1. AcAg4Ba (P6/mmm): r²SCAN total DOS at the Fermi energy calculated with SOC 0.62 per eV per atom
2. SiV2 (Pnma): r²SCAN bulk modulus B_0 142 GPa